DFT results

Ca$_4$C$_3$ (P6/mmm) was studied in r2SCAN meta-GGA, where its net moment equals 1.16 μB/formula unit. SrPt (Cmcm) was studied in r2SCAN meta-GGA, where its magnetic moment equals 0.00 μB per formula unit. MnPd$_2$Zn (Pmma) was studied in r2SCAN meta-GGA, where its net magnetic moment equals 0.00 μB/formula unit. KSn$_3$P$_3$ (P3m1) was studied in r2SCAN+rVV10, where its net magnetic moment equals 0.00 μB per formula unit. LuSc$_3$O$_6$ (P2$_1$/m) was studied in r2SCAN meta-GGA, where its magnetic moment per formula unit equals 0.00 μB. WFe$_2$Be$_3$ (P6/mmm) was studied in DFT (PBEsol), where its net magnetic moment per formula unit equals 0.00 μB. BP (P3m1) was studied in r2SCAN meta-GGA, where its magnetic moment per formula unit equals 0.00 μB. Within r2SCAN meta-GGA, CsNbCl$_3$ (P6$_3$/mmc) is found to have a net moment of 0.00 μB/formula unit. Tl$_4$Ni$_3$Cl$_{10}$ (I4/mmm) was studied in r2SCAN+U+rVV10, where its magnetic moment per formula unit equals 0.00 μB. CoCr$_3$Cl$_{12}$ (P2) was studied in r2SCAN+U+rVV10 (remark: the magnetic order is undecided), where its total magnetic moment equals 9.00 μB/formula unit. Fe$_4$CoIn$_2$ (R$\bar{3}$m) was studied in r2SCAN meta-GGA, where its magnetic moment equals 11.54 μB/formula unit. LiNiRuO$_4$ (P2$_1$) was studied in PBE+U, where its net moment per formula unit equals 0.00 μB. L12 CrPt$_3$ was studied in rSCAN, where its magnetic moment equals 3.00 μB per formula unit. TiGaAl$_2$As$_4$ (P$\bar{4}$m2) was studied in r2SCAN meta-GGA (remark: another spin order may be lower), where its net magnetic moment equals 1.00 μB/formula unit. Within HSE06+D3, Pb$_2$(BO$_3$)I (P321) is found to have a net magnetic moment of 0.00 μB per formula unit. Within HSE06 hybrid DFT, Ir$_2$Co$_8$Ni (C2/m) (remark: another spin order may be lower) is found to have a total magnetic moment of 18.37 μB/formula unit. Hf$_5$MoCo$_4$ (P4/mmm) was studied in PBEsol+SOC (remark: another spin order may be lower), where its magnetic moment equals 1.86 μB per formula unit. Within r2SCAN meta-GGA, CsRbPbS$_3$ (P$\bar{1}$) is found to have a net magnetic moment of 0.00 μB per formula unit. Within r2SCAN+rVV10, SrGe$_3$Br$_6$ (P3m1) is found to have a magnetic moment of 0.00 μB per formula unit. Within DFT-LDA, CrTi3MoN5 (I4mm) (remark: not the ground state) is found to have a magnetic moment of 2.11 μB per formula unit. Within HSE12s, NaCuF$_3$ (Pnma) (remark: other calculations of this phase find no net moment) is found to have a net magnetic moment of 1.0 μB/formula unit. Sr$_3$Fe$_2$PdO$_9$ (P$\bar{3}$m1) was studied in r2SCAN+U, where its magnetic moment per formula unit equals 8.35 μB. AgNbO$_4$ (P$\bar{1}$) was studied in r2SCAN meta-GGA, where its net magnetic moment equals 0.00 μB/formula unit. Within r2SCAN+rVV10, Li$_3$NbOCl$_5$ (P2/m) is found to have a net moment of 0.00 μB per formula unit. Within r2SCAN meta-GGA, Ra$_2$PtGa (R3m) is found to have a magnetic moment per formula unit of 0.38 μB. Within vdW-DF2, NiCl$_3$ (R$\bar{3}$) (remark: other calculations of this phase find no net moment) is found to have a total magnetic moment of 1.0 μB per formula unit. CaMgVI6 (P312) was studied in r2SCAN+rVV10 (remark: another spin order may be lower), where its net moment per formula unit equals 3.00 μB. MgReO3 (R3c) was studied in r2SCAN meta-GGA, where its net magnetic moment per formula unit equals 0.00 μB. CrRu$_3$Zn$_2$ (P4/mmm) was studied in r2SCAN meta-GGA (remark: another spin order may be lower), where its total magnetic moment equals 2.21 μB/formula unit. Within DFT (PBEsol), MnSb$_2$ (Pa$\bar{3}$) is found to have a total spin moment per formula unit of 3.05 μB. V$_3$Se$_5$ (P6$_3$/mmc) was studied in r2SCAN+rVV10 (remark: the magnetic order is undecided), where its magnetic moment per formula unit equals 5.00 μB. Within r2SCAN+rVV10, SnGeSeS (P2$_1$/m) is found to have a net magnetic moment per formula unit of 0.00 μB.